With r2SCAN+rVV10, we obtain for Cmc21 SrBi2Ta2O9(100) on Fd-3m C(100) a minimum distance across the interface d$_{min}$ of 1.23 Å.

With r2SCAN+rVV10, we obtain for rhombohedral lanthanum aluminate (01-12) on top of cubic silver chloride (100) a minimum distance across the interface d$_{min}$ of 2.40 Å.

With r2SCAN+rVV10, we obtain for orthorhombic titanium digermanide (111) on top of orthorhombic germanium selenide (100) a minimum distance across the interface d$_{min}$ of 2.71 Å and an interfacial dipole energy of 0.09 eV.

Calculations on P4/mbm Hf3Si2(100) on Pnnm CaCl2(010) with r2SCAN+rVV10 yield a minimum distance across the interface d$_{min}$ of 2.46 Å and an interfacial dipole energy of -0.451 eV.